Simulation summary

Experiment gives BiF3 (phase not stated) a cohesive energy of 3.47 eV per atom (heats of formation), a density of 8.3 g/cm³ and a formation enthalpy of -909.2 kJ/mol (298.15 K). At the r²SCAN level, BiF3 (bismuth fluoride) [P-3c1] shows a distance to the convex hull of 11 meV/atom, an E_coh of 3.83 eV atom⁻¹, a volumetric mass density of 8.60 g/cm³ and a formation enthalpy with spin-orbit coupling of -2.443 eV atom⁻¹.
According to r²SCAN+rVV10, FrAuS2 [Cmcm] has a distance to the convex hull of 39 meV/atom, a volumetric mass density of 5.27 g/cm³ and a formation enthalpy with spin-orbit coupling of -0.647 eV atom⁻¹.
According to r²SCAN, Zr3TiO8 [I-42m] has a distance to the convex hull of 22 meV/atom, an E_coh of 7.32 eV atom⁻¹ and a volumetric mass density of 5.61 g/cm³.
According to r²SCAN+rVV10, CsLiCeS3 [P2_1/m] has a distance to the convex hull of 18 meV/atom, an E_coh of 4.48 eV atom⁻¹ and a volumetric mass density of 3.65 g/cm³.
According to r²SCAN, Li2CuO2F [C2/m] has a distance to the convex hull of 33 meV/atom, an E_coh of 4.15 eV atom⁻¹ and a volumetric mass density of 3.96 g/cm³.
According to r²SCAN+rVV10, C13H9F4I2NOS [P2_1] has a distance to the convex hull of 360 meV/atom, an E_coh of 4.74 eV atom⁻¹, a volumetric mass density of 2.33 g/cm³ and a formation enthalpy with spin-orbit coupling of -0.276 eV atom⁻¹.
According to r²SCAN+U+rVV10, TlCdCoCl5 [C2/c] has a distance to the convex hull of 52 meV/atom, a volumetric mass density of 4.28 g/cm³ and a formation enthalpy with spin-orbit coupling of -1.142 eV atom⁻¹.
According to r²SCAN, GaNb3(PO4)6 [R3] has a distance to the convex hull of 0.0 meV/atom, an E_coh of 5.81 eV atom⁻¹ and a volumetric mass density of 3.21 g/cm³.